Calculated properties

ScMgAg2Au3 [C2, no. 5] / r²SCAN / bulk elastic modulus 108 GPa
HgCN2 [P21/c] / r²SCAN+rVV10 / bulk elastic modulus 44 GPa
zinc-blende cobaltous oxide / r²SCAN+U+rVV10 / bulk elastic modulus 147 GPa [measured: CoO (Fm-3m): bulk modulus = 185 GPa (polycrystal, 298 K)]
Ca2PtO4 [Pbam] / r²SCAN / bulk elastic modulus 132 GPa